Simulation summary

Y₄CSe₃ [Cmmm, No. 65] by r2SCAN meta-GGA → plasma energy 3.15 eV, square root of the mean-square Fermi velocity 5.35 ×10⁵ m/s, product of electrical resistivity ρ and carrier mean free path λ 27.8 ×10⁻¹⁶ Ω m², smallest intraband plasma frequency 2.98 eV, maximum plasma energy ħω_p 3.25 eV, figure of merit ρλ along the optimal transport axis 25.9 ×10⁻¹⁶ Ω m²
Er₂ReC₂ [Pnma, No. 62] by r2SCAN meta-GGA → shear elastic modulus 84.4 GPa, tensile modulus 210 GPa, negative ratio of transverse to axial strain 0.24, volumetric mass density 11.3 g/cm^3, bulk modulus 137 GPa, A_U 0.30
Zr₃AlN [Cmcm, No. 63], uniaxial [010] strain of +2% by r²SCAN+rVV10 → atomic volume 18 Å³ per atom
In₄As₃Sb [P1, No. 1] by HSE06 hybrid DFT → calculated largest energy gap near the Fermi level 0.249 eV, calculated energy separation between the highest filled and lowest empty states 0.249 eV